{"compound": "Al3As5Ga4P2", "space_group": "Imm2", "method": "r²SCAN", "cell volume V (Z = 2) [Å³]": 617.9}
{"compound": "Ba2BrCuIO2", "space_group": "I4mm", "method": "LDA", "volume of the unit cell [Å³]": 307.2, "number of formula units Z": 2}
{"compound": "CuSe3Ta", "space_group": "Pnma", "method": "r²SCAN", "cell volume V [Å³]": 449.4, "number of formula units Z": 4}
{"compound": "Ga12Sn3Sb6Te2S", "space_group": "Fmm2", "method": "r²SCAN", "cell volume V [Å³]": 2752, "number of atoms in the cell": 96}